First-principles data

r²SCAN predicts that CdAuSr (Pnma, #62) has a states at the Fermi level per eV per atom of its element (Sr 4d) of 0.66, a states at the Fermi level per eV per atom of its element (Au 5d) of 0.046 and a states at the Fermi level per eV per atom of its element (Cd 4d) of 0.005.
r²SCAN gives Pd8SbAs2 (C2/m, #12) a states at the Fermi level per eV per atom of its element (Pd 4d) of 0.24, a states at the Fermi level per eV per atom of its element (Sb 5s) of 0.081, a states at the Fermi level per eV per atom of its element (Sb 5p) of 0.32, a states at the Fermi level per eV per atom of its element (As 4s) of 0.045 and a states at the Fermi level per eV per atom of its element (As 4p) of 0.42.
r²SCAN gives Zn3Cu4Ti (P4/mmm, #123) a states at the Fermi level per eV per atom of its element (Ti 3d) of 1.64, a states at the Fermi level per eV per atom of its element (Cu 3d) of 0.10 and a states at the Fermi level per eV per atom of its element (Zn 3d) of 0.008.
r²SCAN predicts that GaCoLa2C (P4/mmm, #123) has a states at the Fermi level per eV per atom of its element (La 5d) of 0.42, a states at the Fermi level per eV per atom of its element (La 4f) of 0.077, a states at the Fermi level per eV per atom of its element (Co 3d) of 0.42, a states at the Fermi level per eV per atom of its element (Ga 4s) of 0.036, a states at the Fermi level per eV per atom of its element (Ga 4p) of 0.50 and a states at the Fermi level per eV per atom of its element (C 2p) of 0.11.
r²SCAN predicts that Zn4CoSc5 (P4/mmm, #123) has a states at the Fermi level per eV per atom of its element (Sc 3d) of 0.92, a states at the Fermi level per eV per atom of its element (Co 3d) of 0.18 and a states at the Fermi level per eV per atom of its element (Zn 3d) of 0.018.
r²SCAN gives AlAuMn4C2 (P-6m2, #187) a states at the Fermi level per eV per atom of its element (Mn 3d) of 0.26, a states at the Fermi level per eV per atom of its element (Au 5d) of 0.021, a states at the Fermi level per eV per atom of its element (Al 3p) of 0.045 and a states at the Fermi level per eV per atom of its element (C 2p) of 0.039.
r²SCAN predicts that Sc2Th (R-3m, #166) has a states at the Fermi level per eV per atom of its element (Th 6d) of 0.80, a states at the Fermi level per eV per atom of its element (Th 5f) of 0.41 and a states at the Fermi level per eV per atom of its element (Sc 3d) of 1.15.
r²SCAN gives In2Sr6N (Fm-3m, #225) a states at the Fermi level per eV per atom of its element (Sr 4d) of 0.36, a states at the Fermi level per eV per atom of its element (In 5s) of 0.017, a states at the Fermi level per eV per atom of its element (In 5p) of 1.23 and a states at the Fermi level per eV per atom of its element (N 2p) of 0.021.
r²SCAN predicts that GaFe8Ge2 (Immm, #71) has a states at the Fermi level per eV per atom of its element (Fe 3d) of 0.51, a states at the Fermi level per eV per atom of its element (Ga 4s) of 0.035, a states at the Fermi level per eV per atom of its element (Ga 4p) of 0.28, a states at the Fermi level per eV per atom of its element (Ge 4s) of 0.037 and a states at the Fermi level per eV per atom of its element (Ge 4p) of 0.31.
r²SCAN gives Ga6In12Mg (R-3, #148) a states at the Fermi level per eV per atom of its element (In 5s) of 0.12, a states at the Fermi level per eV per atom of its element (In 5p) of 0.33, a states at the Fermi level per eV per atom of its element (Ga 4s) of 0.10 and a states at the Fermi level per eV per atom of its element (Ga 4p) of 0.35.
r²SCAN gives Mo2Ti2C3 (C2/m, #12) a states at the Fermi level per eV per atom of its element (Ti 3d) of 0.71, a states at the Fermi level per eV per atom of its element (Mo 4d) of 0.66 and a states at the Fermi level per eV per atom of its element (C 2p) of 0.11.
r²SCAN predicts that Au2Cu3Pt2 (C2/m, #12) has a states at the Fermi level per eV per atom of its element (Pt 5d) of 0.49, a states at the Fermi level per eV per atom of its element (Cu 3d) of 0.14 and a states at the Fermi level per eV per atom of its element (Au 5d) of 0.10.
r²SCAN gives Ru2FeTa (P4/mmm, #123) a states at the Fermi level per eV per atom of its element (Ta 5d) of 0.22, a states at the Fermi level per eV per atom of its element (Fe 3d) of 0.34 and a states at the Fermi level per eV per atom of its element (Ru 4d) of 0.21.
r²SCAN gives Cu2PtIr3B3 (Amm2, #38) a states at the Fermi level per eV per atom of its element (Ir 5d) of 0.29, a states at the Fermi level per eV per atom of its element (Pt 5d) of 0.24, a states at the Fermi level per eV per atom of its element (Cu 3d) of 0.11 and a states at the Fermi level per eV per atom of its element (B 2p) of 0.11.
r²SCAN gives Ba2RhCuZn6 (Fm-3m) a states at the Fermi level per eV per atom of its element (Ba 5d) of 0.89, a states at the Fermi level per eV per atom of its element (Rh 4d) of 0.35, a states at the Fermi level per eV per atom of its element (Cu 3d) of 0.038 and a states at the Fermi level per eV per atom of its element (Zn 3d) of 0.005.
r²SCAN predicts that Al6Cu5Y3 (Pmmn, #59) has a states at the Fermi level per eV per atom of its element (Y 4d) of 0.70, a states at the Fermi level per eV per atom of its element (Cu 3d) of 0.099 and a states at the Fermi level per eV per atom of its element (Al 3p) of 0.28.